Computed values

MoTc6Co intermetallic (space group P-6m2) | r²SCAN | cell volume V (8 atoms): 111.5 Å³
Sc2Nb2Fe2SiGe3 (space group Cm) | GGA-PBEsol | conventional cell volume: 310.3 Å³ | number of formula units Z: 2
SnGeSeTe (space group Pm) | MS1 | volume of the unit cell: 111.0 Å³ | number of atoms in the cell: 4 | volume per atom: 27.74 Å³
CaLaPd intermetallic (space group I4mm) | rMS-RPBEl | volume of the unit cell: 183.7 Å³ | number of formula units Z: 2